| Compound | Symmetry | Case | Method | Result |
|---|---|---|---|---|
| Cu5Si2S7 | Cc, monoclinic | - | DFT (r2SCAN) | mean Bader charge on copper atoms 0.58 e; mean Bader charge on silicon atoms 2.59 e; mean Bader charge on sulfur atoms -1.15 e |
| Mo3Zn2N | P4132, cubic | - | DFT (r2SCAN) | shear modulus G 112 GPa; Young's modulus 292 GPa |
| Li2Au2SeS | C2/m, monoclinic | +0.5% biaxial strain parallel to (010) | DFT-PBEsol | V/N 23.5 A^3/atom |
| Gd(SeO3)Cl | Pnma | at 300 K | DFT (r2SCAN) | κ-weighted median phonon group velocity for transport along the most conductive direction 2.2 km/s; median phonon lifetime (heat-carrying modes, κ_max direction) 5.6 ps |